When KSb2Se4 (P-1) is calculated with r2SCAN+rVV10 shifted to the HSE06 gap, the calculated energy difference ΔE (absorption onset minus band gap) is 0.40 eV, the energy at which direct absorption first reaches 10 per micrometre is 2.19 eV, the α at 589 nm (direct transitions only) is 6.1 per μm and the ideal PCE at 0.5 μm absorber thickness (direct transitions only) is 17.2 %.
We ran r2SCAN with spin–orbit coupling on holes in the valence band of ZrGeSe3S (Cmc2_1) (remark: The undoped crystal's own electrons and holes change the coefficient by 10 μV/K or more up to 10¹⁸ per cm³ at 900 K, and the second set's often at heavier doping and lower temperature too. Those values hang on the gap, and on giving electrons and holes the same relaxation time. r2SCAN usually makes a gap too narrow. HSE06 gives these bands a gap of 1.24 eV) and found that its Seebeck coefficient at 600 K and a carrier concentration of 1e+18 cm⁻³ is 528 uV/K, its Seebeck coefficient at 600 K and a carrier concentration of 1e+19 cm⁻³ is 332 uV/K, its Seebeck coefficient at 600 K and a carrier concentration of 1e+20 cm⁻³ is 153 uV/K and its Seebeck coefficient at 600 K and a carrier concentration of 1e+21 cm⁻³ is 46 uV/K.
We ran r²SCAN on VFe2Co (P4/mmm) and found that its 11 component of the elastic stiffness tensor in Voigt notation is 272 GPa, its 12 component of the elastic stiffness tensor in Voigt notation is 73.6 GPa, its 13 component of the elastic stiffness tensor in Voigt notation is 125 GPa, its 33 component of the elastic stiffness tensor in Voigt notation is 254 GPa, its 44 component of the elastic stiffness tensor in Voigt notation is 117 GPa and its 66 component of the elastic stiffness tensor in Voigt notation is 72.7 GPa.
We ran r²SCAN on ScZr6N8 (Fm-3m) and found that its nearest-neighbour Sc–N distance is 2.19 Å and its nearest-neighbour Zr–N distance is 2.27 Å.